monoclinic SnTiCl₆ [C2/m] was studied in r²SCAN+rVV10, where its unit-cell volume equals 414.6 Å³ and its number of atoms in the cell equals 16.
Within LDA, trigonal Bi₂CaO₆ [P-31m] is found to have a unit-cell volume (Z = 1) of 127.6 Å³.
La2YAlO6 [R-3] was studied in SevenNet-0+D3(BJ) (machine-learned potential), where its unit-cell volume (hexagonal axes, Z = 3) equals 393.5 Å³.
Within r²SCAN+rVV10, tetragonal ThNTe [I4/mmm] is found to have a unit-cell volume (12 atoms) of 297.6 Å³.